We ran r²SCAN on SnWO4 in Pc and found that its mass density is 6.39 g/cm^3, its energy relative to competing phases is 42 meV/atom and its cohesive energy E_c is 5.75 eV atom⁻¹. When α-molybdenum pentachloride is calculated with r²SCAN+U+rVV10, the mass density is 3.03 g/cm^3 and the energy relative to competing phases is -13 meV/atom. When it is measured, the density is 2.93 g/cm³ (given as specific gravity). When CoNi3Pt4 in R-3m is calculated with r²SCAN, the mass density is 15.71 g/cm^3, the energy relative to competing phases is 33 meV/atom, the cohesive energy E_c is 5.28 eV atom⁻¹ and the electronic DOS g(E_F) is 0.57 per eV per atom. When PbFCl-type LaSeF in P4/nmm is calculated with r²SCAN, the mass density is 6.35 g/cm^3, the energy relative to competing phases is 8 meV/atom and the cohesive energy E_c is 5.78 eV atom⁻¹. We ran GGA-PBEsol on Ti2CN in R-3m and found that its mass density is 5.27 g/cm^3 and its electronic DOS g(E_F) is 0.33 per eV per atom. When EuLuCuTe3 in Cmcm is calculated with r²SCAN+rVV10, the mass density is 7.67 g/cm^3, the energy relative to competing phases is -12 meV/atom and the cohesive energy E_c is 4.44 eV atom⁻¹. We ran r²SCAN on SmNi4Ge in Cmmm and found that its mass density is 9.06 g/cm^3, its energy relative to competing phases is -24 meV/atom and its electronic DOS g(E_F) is 0.68 per eV per atom. We ran r²SCAN on LuCo2Be4 in P42/mnm and found that its mass density is 7.11 g/cm^3, its energy relative to competing phases is 152 meV/atom, its cohesive energy E_c is 4.20 eV atom⁻¹ and its electronic DOS g(E_F) is 0.45 per eV per atom. When YIr in P63/mmc is calculated with GGA-PBE, the mass density is 10.09 g/cm^3, the energy relative to competing phases is 75 meV/atom, the cohesive energy E_c is 6.47 eV atom⁻¹ and the electronic DOS g(E_F) is 1.20 per eV per atom. We ran r²SCAN+rVV10 on SbBO4 in I-4 and found that its mass density is 4.26 g/cm^3, its energy relative to competing phases is 178 meV/atom and its cohesive energy E_c is 5.18 eV atom⁻¹. When Sr2CaTeO6 in P21/c is calculated with r²SCAN, the mass density is 5.23 g/cm^3, the energy relative to competing phases is -39 meV/atom and the cohesive energy E_c is 5.12 eV atom⁻¹. When NiGaSi in F-43m is calculated with r²SCAN, the mass density is 6.26 g/cm^3, the energy relative to competing phases is 23 meV/atom, the cohesive energy E_c is 4.41 eV atom⁻¹ and the electronic DOS g(E_F) is 0.30 per eV per atom. We ran r²SCAN on Y3Bi5O12 in I-43m and found that its mass density is 7.52 g/cm^3, its energy relative to competing phases is -26 meV/atom and its cohesive energy E_c is 5.17 eV atom⁻¹. We ran r²SCAN+rVV10 on SrAlSiH in P3m1 and found that its mass density is 3.15 g/cm^3, its energy relative to competing phases is -57 meV/atom and its cohesive energy E_c is 3.75 eV atom⁻¹. When NaAgHgO2 in I4mm is calculated with r²SCAN+rVV10, the mass density is 7.92 g/cm^3, the energy relative to competing phases is 67 meV/atom and the cohesive energy E_c is 2.84 eV atom⁻¹. When Li4ZnAs2 in R3m is calculated with r²SCAN+rVV10, the mass density is 3.76 g/cm^3, the energy relative to competing phases is 18 meV/atom and the cohesive energy E_c is 2.75 eV atom⁻¹. When Cs2PdI2Br2 in Cmmm is calculated with r²SCAN+rVV10, the mass density is 4.28 g/cm^3, the energy relative to competing phases is 52 meV/atom and the cohesive energy E_c is 2.94 eV atom⁻¹. We ran GGA-PBE on LiPtCu in Cmmm and found that its mass density is 11.12 g/cm^3, its energy relative to competing phases is 67 meV/atom, its cohesive energy E_c is 3.90 eV atom⁻¹ and its electronic DOS g(E_F) is 0.38 per eV per atom. When hexagonal osmium diboride is calculated with r²SCAN+rVV10, the mass density is 13.03 g/cm^3, the energy relative to competing phases is 13 meV/atom, the cohesive energy E_c is 7.22 eV atom⁻¹ and the electronic DOS g(E_F) is 0.33 per eV per atom. As measured, OsB2 (orthorhombic, Pmmn) has a density of 12.83 g/cm³ (theoretical density from lattice). We ran r²SCAN+rVV10 on La3H7 in P-3m1 and found that its mass density is 5.30 g/cm^3, its energy relative to competing phases is 6 meV/atom, its cohesive energy E_c is 3.64 eV atom⁻¹ and its electronic DOS g(E_F) is 0.22 per eV per atom. We ran r²SCAN+rVV10 on rubidium iodate in R3m and found that its mass density is 4.80 g/cm^3, its energy relative to competing phases is -122 meV/atom and its cohesive energy E_c is 3.23 eV atom⁻¹. In the lab, RbIO3 (R3m) shows a density of 4.471 g/cm³ (305 K). We ran GGA-PBE on Ag2MgHfO4 in C2/c and found that its mass density is 7.18 g/cm^3, its energy relative to competing phases is -4 meV/atom and its cohesive energy E_c is 5.19 eV atom⁻¹. When LiBe2B2 in I41/amd is calculated with GGA-PBEsol, the mass density is 1.70 g/cm^3 and the electronic DOS g(E_F) is 0.21 per eV per atom. When VO2(M1) in P21/c is calculated with r²SCAN+U, the mass density is 4.65 g/cm^3. Experimentally, it has a density of 4.65 g/cm³ (specific gravity). We ran GGA-PBEsol on B2 RuGa in Pm-3m (-1% biaxial strain in the (110) plane) and found that its mass density is 10.74 g/cm^3, its mean distance to the closest neighbouring atom is 2.563 Å, its d_min(Ga–first shell) is 2.563 Å, its d_max from Ga to its first coordination shell is 2.595 Å and its out-of-plane strain ε_⊥ for the (110) orientation is 0.818 %. When NaSr5Sn2Bi in Imm2 is calculated with GGA-PBE, the mass density is 3.95 g/cm^3, the energy relative to competing phases is 49 meV/atom and the cohesive energy E_c is 2.62 eV atom⁻¹. When TiVO4 in Cmmm is calculated with r²SCAN+U, the mass density is 4.44 g/cm^3 and the energy relative to competing phases is 30 meV/atom. We ran r²SCAN+U on BaTiF6 in R-3m and found that its mass density is 4.33 g/cm^3 and its energy relative to competing phases is -95 meV/atom. When YTeCl in Pmmn is calculated with r²SCAN+rVV10, the mass density is 4.24 g/cm^3 and the cohesive energy E_c is 4.81 eV atom⁻¹. We ran GGA-PBE on HfNiAl4 in Cmcm and found that its mass density is 5.97 g/cm^3, its energy relative to competing phases is 82 meV/atom, its cohesive energy E_c is 4.56 eV atom⁻¹ and its electronic DOS g(E_F) is 0.32 per eV per atom. When sodium hexafluoroantimonate(V) in Fm-3m is calculated with GGA-PBE, the mass density is 2.79 g/cm^3 and the cohesive energy E_c is 3.84 eV atom⁻¹. When Ti6InAlN2 in P4/mmm is calculated with r²SCAN, the mass density is 5.31 g/cm^3, the cohesive energy E_c is 5.37 eV atom⁻¹ and the electronic DOS g(E_F) is 0.75 per eV per atom.